DFT results

NaSe [Cmce] was studied in GGA-PBEsol, where its unit-cell volume equals 373.2 Å³ and its number of atoms in the cell equals 16.
Fe$_{6}$ScGe$_{4}$ [R$\bar{3}$m, no. 166] was studied in r2SCAN meta-GGA, where its unit-cell volume (hexagonal axes, Z = 3) equals 449.1 Å³.
Within r2SCAN meta-GGA, KNi4As2 [R-3m] is found to have a unit-cell volume (hexagonal axes) of 345.4 Å³, a number of atoms in the cell of 21 and a volume per atom of 16.45 Å³.
Within GGA-PBEsol, Ni3Cd3S4 [Pm] is found to have a unit-cell volume (Z = 1) of 192.1 Å³.
Within GGA-PBE, GaIn$_{4}$P$_{2}$As$_{3}$ [R3m, no. 160] is found to have a unit-cell volume (hexagonal axes) of 814.7 Å³, a number of atoms in the cell of 30 and a volume per atom of 27.16 Å³.
Within r2SCAN meta-GGA, Pd3PtPb4 [Pm] is found to have a unit-cell volume (8 atoms) of 171.1 Å³ and a volume per atom of 21.39 Å³.
Within HSE06 hybrid DFT, FeS [P4/nmm, no. 129] is found to have a unit-cell volume of 89.32 Å³, a number of atoms in the cell of 4 and a volume per atom of 22.33 Å³.
Within r2SCAN meta-GGA, Ni$_{17}$Ti$_{6}$Ge$_{4}$Si$_{3}$ [Fmm2, no. 42] is found to have a unit-cell volume of 1435 Å³, a number of atoms in the cell of 120 and a volume per atom of 11.96 Å³.
Within r2SCAN meta-GGA, In$_{4}$Ni$_{2}$La$_{5}$ [Pbam, no. 55] is found to have a unit-cell volume of 589.2 Å³, a number of formula units Z of 2 and a volume per atom of 26.78 Å³.
Ti$_{4}$CN [I$\bar{4}$m2, no. 119] was studied in GGA-PBEsol, where its unit-cell volume (Z = 2) equals 152.1 Å³ and its volume per atom equals 12.68 Å³.
Within r2SCAN meta-GGA, BaBOF$_{3}$ [P2$_{1}$/c, no. 14] is found to have a unit-cell volume of 310.8 Å³ and a number of formula units Z of 4.
GeSi$_{4}$ [R$\bar{3}$m, no. 166] was studied in GGA-PBEsol, where its unit-cell volume (hexagonal axes) equals 615.8 Å³ and its number of formula units Z equals 6.
Within r2SCAN meta-GGA, ZnCr$_{3}$B [P$\bar{4}$m2, no. 115] is found to have a unit-cell volume (Z = 16) of 903.2 Å³.
Within r²SCAN+rVV10, InScN [P4/nmm, no. 129] is found to have a unit-cell volume (Z = 2) of 99.66 Å³.
Within r2SCAN meta-GGA, Zr3C2 [R-3m] is found to have a unit-cell volume (hexagonal axes) of 235.9 Å³ and a number of atoms in the cell of 15.
Within WC, OsRe$_{3}$ [Pm$\bar{3}$n, no. 223] is found to have a unit-cell volume (8 atoms) of 117.4 Å³.
Within r²SCAN+rVV10, SnSr$_{3}$As$_{4}$ [Pnma, no. 62] is found to have a unit-cell volume of 922.2 Å³ and a number of formula units Z of 4.
Within r2SCAN meta-GGA, Pt6CuSi [Fm-3m] is found to have a unit-cell volume (32 atoms) of 463.7 Å³.
Mg2SO [P4/mmm] was studied in MACE-MPA-0 (machine-learned potential), where its unit-cell volume (Z = 1) equals 55.47 Å³.
Within r2SCAN meta-GGA, TcK$_{2}$O$_{4}$ [C2/m, no. 12] is found to have a unit-cell volume (Z = 4) of 503.4 Å³.
Within r2SCAN meta-GGA, Be$_{26}$SbSe$_{27}$ [F$\bar{4}$3m, no. 216] is found to have a unit-cell volume of 3849 Å³ and a number of atoms in the cell of 216.
BiRh$_{4}$Sr$_{2}$Sb$_{3}$ [P$\bar{4}$m2, no. 115] was studied in r2SCAN meta-GGA, where its unit-cell volume (Z = 1) equals 226.1 Å³.
Np$_{2}$PdBaS$_{4}$ [Cmcm, no. 63] was studied in r2SCAN meta-GGA, where its unit-cell volume (Z = 4) equals 782.7 Å³ and its volume per atom equals 24.46 Å³.
ilmenite-type SnZnO$_{3}$ [R$\bar{3}$, no. 148] was studied in r²SCAN+rVV10, where its unit-cell volume (hexagonal axes, 30 atoms) equals 339.3 Å³ and its volume per atom equals 11.31 Å³.